Formula, Space group, System, Functional, Remark, Result, expt.
VZnBi, I4/mmm, -, DFT-r2SCAN, "doubtful: the average over energy may be far from the value at the Fermi level itself, and can even change the other way", density of states N(E) averaged over approximately EF ± 0.2 eV 0.648 states/eV per atom, -
Ag4AuSn, C2, -3.6% uniaxial strain along [001], DFT-HSE06, -, V/N 18.4 Å3/atom, -
Cs2HgClBr3, Immm, -, DFT-r2SCAN, -, ε(0) 10.1, -
Tl2PtBr2Cl4, I4/mmm, -, r²SCAN+rVV10, without LO-TO splitting, highest Γ-point phonon frequency 339 1/cm, -
LaCu4, I-4m2, -, DFT-r2SCAN, -, σ_abs/V for a small spherical nanoparticle in water at λ = 400–700 nm 21 μm²/μm³; σ_abs/V for a small spherical nanoparticle in water at λ = 700–1350 nm 4.3 μm²/μm³, -
α-tin monosulfide, Pnma, -, r²SCAN+rVV10, -, Vzz(Sn) -13.1 ×10²¹ V/m²; EFG asymmetry parameter η at the Sn site 0.36; Vzz(S) -4.05 ×10²¹ V/m²; EFG asymmetry parameter η at the S site 0.03; unsigned quadrupole coupling constant (QCC) of S 6.80 MHz; highest-frequency S NQR line 3.40 MHz, -
Ba2SrTe3, P-3m1, holes, r²SCAN + SOC, -, Seebeck coefficient S at T = 900 K and doping concentration 1e+18 cm⁻³ 628 uV/K; Seebeck coefficient S at T = 900 K and doping concentration 1e+19 cm⁻³ 430 uV/K; Seebeck coefficient S at T = 900 K and doping concentration 1e+20 cm⁻³ 239 uV/K; Seebeck coefficient S at T = 900 K and doping concentration 1e+21 cm⁻³ 95 uV/K, -
Sr3ZnPdO6, R-3c, -, DFT-HSE06, -, high-frequency dielectric constant 4.33; refractive index 2.08; birefringence 0.149; electronic zero-frequency reflectivity R(0) 0.123; electronic part of the polarisability (αel) 18.6 Å³ per formula unit, -
Hg6S2Te3Se, P1, -, CAM-B3LYP, doubtful: it includes the strain energy of another functional's geometry, mixing energy relative to Hg3SSe2 and Hg3STe2 in the Cmc21 structure -13.44 meV atom⁻¹, -
AuGaBr5, C2/c, -, r²SCAN+rVV10, -, calculated energy band gap 0.00 eV, -
RbTlCoBr4, P21/m, -, r²SCAN+U+rVV10, -, me* at 5° from [10−1] 6.2 mₑ; me* along b 14 mₑ; me* at 13° from [101] 14 mₑ, -
LaAs2O4Br, P4/mmm, -, DFT-HSE06, -, lowest zone-centre optic mode frequency (negative when imaginary) -295.8 1/cm, -
Ag2HfTe3, C2/m, "(100) surface, ending in Ag over Te", r²SCAN+rVV10, -, surface energy 0.40 J m⁻², -
MgHgZn2S4, I-4, -, DFT-HSE06, -, calculated energy band gap 2.60 eV, -
Nb2ZnC, P6_3/mmc, +1% biaxial strain in the (10-10) plane, PET-OMat-S (machine-learned potential), -, lowest zone-centre optic mode frequency (negative when imaginary) 55.41 1/cm, -
Rb2ScPu3O12, C2, -, DFT-r2SCAN, -, formation enthalpy -2.66 eV per atom, -
Heusler Co2FeGe, Fm-3m, "Vac_Fe⁰ center, Fe-rich", DFT-r2SCAN, -, unrelaxed formation energy E_f 1.46 eV; net moment change -8 Bohr magnetons, -
UC10O2N2H10Cl4, P-1, -, DFT-HSE06, -, calculated energy band gap 3.50 eV, -
Mg2NiPt, Cmmm, -, DFT-r2SCAN, -, interband imaginary permittivity ε″ at 3 eV 8.2; interband imaginary permittivity ε″ at 5 eV 4.8, -
VNiGe, Pnma, -, DFT-r2SCAN, "metallic, and in good metals electrons carry most of the heat", "ratio of bulk to shear moduli (K/G) 1.81; longitudinal speed of sound 5.95 km/s; transverse elastic wave velocity vt 3.35 km/s; Debye-averaged speed of sound 3.73 km/s; Debye temperature TD 470 K; κL,min 1.3 W/m·K", -
Fe3Rh3Ir2, Pmmm, -, DFT-r2SCAN, -, formation enthalpy -0.11 eV per atom, -
Hf3SiO8, P-43m, -, DFT-r2SCAN, -, largest component of the Pockels tensor 2.05 pm/V; maximum electro-optic figure of merit n³r 18.9 pm/V; maximum n³r/ε with ε along the applied field 1.03 pm/V; refractive index 2.10, -
AuInTe2, I-42m, holes, r²SCAN + SOC, -, Seebeck coefficient S at T = 300 K and doping concentration 1e+18 cm⁻³ 602 uV/K; Seebeck coefficient S at T = 300 K and doping concentration 1e+19 cm⁻³ 404 uV/K; Seebeck coefficient S at T = 300 K and doping concentration 1e+20 cm⁻³ 212 uV/K; Seebeck coefficient S at T = 300 K and doping concentration 1e+21 cm⁻³ 69 uV/K, -
clathrate-I Ba4Cu3Ge20, -, -, DFT-r2SCAN, "metallic, and in good metals electrons carry most of the heat", "ratio of bulk to shear moduli (K/G) 1.97; longitudinal speed of sound 4.27 km/s; transverse elastic wave velocity vt 2.35 km/s; Debye-averaged speed of sound 2.62 km/s; Debye temperature TD 276 K; κL,min 0.62 W/m·K", "Debye temperature 306 K (clathrate, calorimetric, heat capacity)"